Task: estimate the r2SCAN+rVV10 result for trigonal Ba₂ZnCoO₂Te₂ (P3m1).
Answer: magnitude of the Co spin magnetic moment with spin-orbit coupling 2.12 μ_B

Q: What does r2SCAN give for rhombohedral ThPu₂C₂ (R3̄m)?
A: The magnitude of the Pu spin magnetic moment with spin-orbit coupling is 4.13 μ_B and the magnitude of the C spin magnetic moment with spin-orbit coupling is 0.17 μ_B.

Task: estimate the r2SCAN+U result for monoclinic CsPu₂Cl₆ (C2/m).
Answer: magnitude of the Pu spin magnetic moment with spin-orbit coupling 4.96 μ_B and net spin moment with SOC 10.72 μB per formula unit

Task: estimate the r2SCAN+rVV10 result for Rb2TlNpSe4 (P2/m).
Answer: magnitude of the Np spin magnetic moment with spin-orbit coupling 3.22 μ_B